Within r2SCAN+U, quasi-harmonic to first order, LaNiO$_{4}$ in P$\bar{1}$ is found to have an orientation-averaged CLTE at 300 K calculated with r²SCAN+U of 7.6 ×10⁻⁶ K⁻¹, a r²SCAN+U average coefficient of linear thermal expansion between 300 and 1000 K of 8.8 ×10⁻⁶ K⁻¹, an average Grüneisen parameter at 300 K (r2SCAN+U) of 0.97 and an isochoric thermal pressure coefficient γ$_{V}$ at 300 K from r2SCAN with a Hubbard U correction of 2.40 MPa/K.